{"compound": "PbHOBr", "space_group": "P6_3mc", "method": "MACE-MPA-0 (machine-learned potential)", "shear modulus (Hill average) [GPa]": 11.70, "Young's modulus (Hill average) [GPa]": 31.80, "elastic constant C11 [GPa]": 54.35, "elastic constant C12 [GPa]": 31.70, "elastic constant C13 [GPa]": 27.39, "elastic constant C33 [GPa]": 56.11}
{"compound": "BaSrCa4P4 (barium strontium calcium phosphide)", "space_group": "C2/m", "method": "PET-MAD-S 1.6 (machine-learned potential)", "shear modulus (Hill average) [GPa]": 23.46, "Young's modulus (Hill average) [GPa]": 58.99, "highest zone-centre vibration of the computed cell [cm⁻¹]": 271.3, "energy of mixing from BaCa2P2 and SrCa2P2 in the P-3m1 structure [meV/atom]": 5.703, "Poisson's ratio (Hill average)": 0.257, "longitudinal speed of sound in a polycrystal [km/s]": 5.029}